Computed values

| Compound | Space group | Method | Remark | Result |
|---|---|---|---|---|
| Co1 Ru7 W2 | No. 156 | r²SCAN | doubtful | volume of the conventional unit cell 138.3 Å³; number of atoms in the cell 10; volume per atom 13.83 Å³ |
| B1 Ga1 In1 P3 | No. 156 | PBE+D3 | - | volume of the conventional unit cell 115.3 Å³; number of formula units Z 1; volume per atom 19.21 Å³ |
| S4 Se6 Sn4 Ti1 | No. 156 | optB88-vdW | - | volume of the conventional unit cell (Z = 1) 370.4 Å³; volume per atom 24.69 Å³ |
| Fe4 Ni5 Pd1 | No. 47 | SevenNet-l3i5 (machine-learned potential) | - | volume of the conventional unit cell 116.7 Å³; number of formula units Z 1 |
| Cu4 Pt1 Sr1 | No. 187 | GGA-PBEsol | - | volume of the conventional unit cell (Z = 1) 95.89 Å³ |
| Ge2 Ni2 Sr1 | No. 139 | GGA-PBE | - | volume of the conventional unit cell 182.5 Å³; number of atoms in the cell 10 |
| Mg3 Nb15 Sn2 | No. 115 | r²SCAN | - | volume of the conventional unit cell (40 atoms) 738.8 Å³ |
| Ga5 Mn2 | No. 127 | GGA-PBE | - | volume of the conventional unit cell 209.4 Å³; number of atoms in the cell 14 |
| Co6 Mn5 Pd1 | No. 65 | MACE-MPA-0 (machine-learned potential) | - | volume of the conventional unit cell 291.0 Å³; number of atoms in the cell 24 |
| Li2Mg5Ti3O5N3F2 | P4mm | r2SCAN+rVV10 | - | volume of the conventional unit cell (20 atoms) 182.6 Å³ |
| Ag1 Ga2 H1 O4 | No. 31 | r²SCAN | - | volume of the conventional unit cell 165.6 Å³; number of formula units Z 2 |
| Mg1 Mn1 O3 | No. 148 | r²SCAN | not the ground state | volume of the conventional unit cell (hexagonal axes, Z = 6) 288.6 Å³ |
| Cd2Hg2STe3 | P3m1 | r²SCAN | - | volume of the conventional unit cell 263.5 Å³; number of formula units Z 1; volume per atom 32.94 Å³ |
| Au2 Mg1 Y1 Zn2 | No. 164 | r²SCAN | - | volume of the conventional unit cell 113.4 Å³; number of formula units Z 1 |
| NbRuIrCu | Pmmm | HSEsol | - | volume of the conventional unit cell 54.92 Å³; number of atoms in the cell 4 |
| antifluorite K2O | No. 225 | GGA-PBEsol | - | volume of the conventional unit cell 255.7 Å³; number of atoms in the cell 12 |
| Ba2 Hg3 I2 O4 | No. 12 | r²SCAN | - | volume of the conventional unit cell 560.3 Å³; number of atoms in the cell 22 |
| PbSb2O6-type SrSb2O6 | - | r2SCAN+rVV10 | - | volume of the conventional unit cell 129.2 Å³; number of formula units Z 1 |
| Cl2 La2 O1 Pb2 S3 | No. 6 | SevenNet-0+D3(BJ) (machine-learned potential) | - | volume of the conventional unit cell (Z = 1) 292.9 Å³ |
| La2YHf | Pmmm | AM05 | - | volume of the conventional unit cell (Z = 1) 118.6 Å³ |
| Cd1 O4 Sb2 | No. 135 | r²SCAN | - | volume of the conventional unit cell (Z = 4) 500.1 Å³ |
| As1 Cs3 Nb2 Se11 | No. 9 | r2SCANh | - | volume of the conventional unit cell (68 atoms) 2239 Å³; volume per atom 32.92 Å³ |
| ordered Sc0.5Al0.5N | No. 12 | GGA-PBEsol | - | volume of the conventional unit cell (16 atoms) 157.6 Å³ |
| Rb2AuCuS2 | C2/m | SOGGA11 | - | volume of the conventional unit cell 479.1 Å³; number of atoms in the cell 12 |
| Ta2NbGe6 | C222 | LDA | - | volume of the conventional unit cell 280.9 Å³; number of formula units Z 2; volume per atom 15.61 Å³ |
| Hg3Cd5S7Se | P3m1 | HSE | - | volume of the conventional unit cell 418.6 Å³; number of atoms in the cell 16; volume per atom 26.17 Å³ |
| Ir1 Zr2 | No. 140 | r²SCAN | - | volume of the conventional unit cell 244.3 Å³; number of atoms in the cell 12; volume per atom 20.36 Å³ |
| cubic SnO2 | No. 205 | SevenNet-0 (machine-learned potential) | - | volume of the conventional unit cell 138.7 Å³; number of atoms in the cell 12; volume per atom 11.55 Å³ |
| N5 Ta1 Y4 | No. 79 | r2SCAN+rVV10 | - | volume of the conventional unit cell (20 atoms) 271.4 Å³ |
| Ce1 Gd4 N5 | No. 87 | r²SCAN | - | volume of the conventional unit cell 310.4 Å³; number of atoms in the cell 20 |
| Au3 Cs1 S2 | No. 164 | r²SCAN | - | volume of the conventional unit cell (Z = 1) 180.1 Å³ |
| O6 Rb1 Ta1 W1 | No. 74 | r2SCAN+rVV10 | - | volume of the conventional unit cell 551.2 Å³; number of atoms in the cell 36 |